Computed values

Task: estimate the DFT-PBE result for the cesium silver chloride CsAgCl₃ [I4/mmm].
Answer: ρ_calc 3.82 g cm⁻³, energy relative to competing phases -64 meV atom⁻¹, cohesive energy (E_coh) 2.64 eV per atom and density of states at the Fermi level 0.13 per eV per atom

Task: estimate the DFT-r2SCAN result for the iridium oxide Ir₃O₇ [Immm].
Answer: ρ_calc 9.57 g cm⁻³, energy relative to competing phases 97 meV atom⁻¹, cohesive energy (E_coh) 4.89 eV per atom and density of states at the Fermi level 0.33 per eV per atom

Q: What does DFT-r2SCAN give for LaMg2NiIn2 [Cmcm]?
A: The ρ_calc is 5.73 g cm⁻³, the cohesive energy (E_coh) is 3.18 eV per atom and the density of states at the Fermi level is 0.424 per eV per atom.

Q: What does DFT-r2SCAN give for the Ba-Au-Bi compound Ba₂AuBi [Cmcm]?
A: The ρ_calc is 6.74 g cm⁻³, the cohesive energy (E_coh) is 3.36 eV per atom and the density of states at the Fermi level is 0.151 per eV per atom.

Q: What does DFT-r2SCAN give for ThLiGeH [P-6m2]?
A: The ρ_calc is 8.02 g cm⁻³, the energy relative to competing phases is -75 meV atom⁻¹ and the cohesive energy (E_coh) is 4.20 eV per atom.

Task: estimate the r2SCAN+rVV10 result for the sodium silver tantalum selenide Na₂AgTaSe₄ [P-42m].
Answer: ρ_calc 3.52 g cm⁻³, energy relative to competing phases 73 meV atom⁻¹ and cohesive energy (E_coh) 3.92 eV per atom

Task: estimate the DFT-r2SCAN result for Li2Ge2O5 [Ccc2].
Answer: ρ_calc 3.52 g cm⁻³, energy relative to competing phases 26 meV atom⁻¹ and cohesive energy (E_coh) 4.79 eV per atom

Task: estimate the r2SCAN+rVV10 result for the gadolinium scandium sulfide GdScS₃ [Pnma].
Answer: ρ_calc 4.65 g cm⁻³, energy relative to competing phases -1 meV atom⁻¹ and cohesive energy (E_coh) 5.86 eV per atom